Calculated properties

Within r2SCAN, IrPd [Pmmn, orthorhombic] is found to have a mean net atomic charge of Ir from Bader analysis of 0.00 e and a mean net atomic charge of Pd from Bader analysis of 0.00 e.
Cr4Zr3NbF24 [Pm, monoclinic] was studied in r²SCAN+U and PBEsol+U, where its position of the strongest infrared absorption band equals 513 cm^-1, its highest infrared intensity among the vibrational modes equals 1887 km/mol, its total infrared absorption intensity equals 12432 km/mol and its largest ω_LO among the polar modes equals 647 cm^-1.
Sr4BiTe2Br [I4/mmm] was studied in r²SCAN+rVV10, where its electron DOS effective mass equals 0.76 m_0, its N_c at 300 K equals 1.7e+19 cm^-3, its energy offset of the second conduction band from the first equals 0.00 eV, its hole effective mass equals 0.53 m_0, its hole density-of-states effective mass equals 0.83 m_0 and its hole effective density of states (Nv) at 300 K equals 1.9e+19 cm^-3.
Within r²SCAN+rVV10 with HSE06 band edges, Ta on the Zr site in zirconium disulfide [R-3m, rhombohedral] (at the chemical potential limit most favorable to the defect) (remark: further charges may be stable) is found to have a defect formation energy ΔH_D,q (q = +1, E_F = E_V) of -0.78 eV and a defect formation energy ΔH_D,q (q = -1, E_F = E_V) of 2.44 eV.